DFT-r2SCAN predicts that CaNiIrSi₂ (space group I-4m2) has a density of electronic states at εF of 0.41 per eV per atom.

DFT-r2SCAN predicts that LaNi₃ (space group R-3m) has a density of electronic states at εF of 0.87 per eV per atom.